RbK2Bi (P-6m2) by r2SCAN+rVV10 => ab-plane effective electron mass 0.14 m_e, effective electron mass in the c direction 0.10 m_e
Fe2NaO3 (P21/m) by r2SCAN+U => electron effective mass m_e* along the b direction 1.8 m_e, effective mass of electrons at an angle of 5° to the normal of the ab plane 13 m_e
GdHTe (P-6m2) by r2SCAN => ab-plane effective electron mass 3.1 m_e, effective electron mass in the c direction 1.4 m_e
GaSb5Sn4 (R3m) by r2SCAN+rVV10 => ab-plane effective electron mass 0.37 m_e, effective electron mass in the c direction 1.7 m_e
C6H4Cl2O2 (P21/c) by r2SCAN+rVV10 => effective mass of electrons at an angle of 12° to the normal of the ab plane 1.9 m_e, electron effective mass along a direction 12° from [100] 7.0 m_e, electron effective mass m_e* along the b direction 9.6 m_e
Fe5O8 (C2/m) by r2SCAN+U => m_e* (3° from [001]) 1.6 m_e, electron effective mass at 3° from the normal to the bc plane 2.5 m_e, electron effective mass m_e* along the b direction 3.2 m_e
Ag5O4PSe (P4/nmm) by r2SCAN => ab-plane effective electron mass 0.29 m_e, effective electron mass in the c direction 0.34 m_e
CuGa2ITe3 (Cm) by r2SCAN+rVV10 => electron effective mass m_e* along the b direction 0.18 m_e, m_e* (4° from [001]) 0.36 m_e, electron effective mass at 4° from the normal to the bc plane 1.8 m_e
C4H10N2O (P21/c) by r2SCAN+rVV10 => electron effective mass m_e* along the b direction 3.9 m_e, effective electron mass in the a direction 4.8 m_e, m_e* (⊥ ab) 10 m_e
Ca2AlO3Cl (P4/nmm) by r2SCAN+rVV10 => ab-plane effective electron mass 0.58 m_e, effective electron mass in the c direction 3.3 m_e
CaGeP2 (I-42d) by r2SCAN => ab-plane effective electron mass 0.58 m_e, effective electron mass in the c direction 0.49 m_e
Na3LiTh2S6 (C2/m) by r2SCAN => effective electron mass m*_e (∥ [101]) 0.80 m_e, electron effective mass m_e* along the b direction 0.93 m_e, effective electron mass m*_e (∥ [10−1]) 1.4 m_e
BiCs5Mo4O16 (C2/c) by r2SCAN => effective electron mass m*_e (∥ [101]) 1.2 m_e, conduction-band effective mass at 15° from [10−1] 8.4 m_e
C12H14N4O2 (P21/c) by r2SCAN+rVV10 => electron effective mass m_e* along the b direction 2.8 m_e, electron effective mass at 8° from the normal to the bc plane 3.7 m_e, m_e* (8° from [001]) 5.9 m_e
BrCuIO2Sr2 (I4mm) by r2SCAN+rVV10 => ab-plane effective electron mass 0.74 m_e
LiN3O4·2H2O (C2/c) by r2SCAN+rVV10 => electron effective mass at 3° from the normal to the bc plane 8.7 m_e, m_e* (3° from [001]) 48 m_e